Calculated properties

Within MACE-MPA-0 (machine-learned potential), PbSnGe6Se6Te2 (Pm, no. 6) (remark: doubtful: the reference from which the result counts may be unsound) is found to have an energy of mixing from SnGe3Se3Te and PbGe3Se3Te in the R3m structure of 0.711 meV/atom.